At the SCAN+rVV10 level, tetragonal Ti4TaAl5 [P4/mmm, no. 123] shows a N(E) within ~0.2 eV of EF of 0.703 states/eV per atom. According to r2SCAN meta-GGA, monoclinic Mg2CoN2 [C2/m, no. 12] has a C46 of -1.8 GPa. According to r2SCAN+U, TbNi(SO4)(OH)3 [Pnma] has a distance between the nearest hydrogen and oxygen atoms of 0.97 Å, a distance between the nearest sulfur and oxygen atoms of 1.47 Å, a distance between the nearest nickel and oxygen atoms of 2.02 Å and a distance between the nearest terbium and oxygen atoms of 2.29 Å. At the HSE06 hybrid DFT level, trigonal MnBPO4(OH)2 [P3_121, no. 152] shows a calculated band-gap energy of 5.86 eV.